r²SCAN+rVV10 predicts that Ta3MoGa2C3 (R3m) has a mean atomic volume of 13.3 Å3/atom.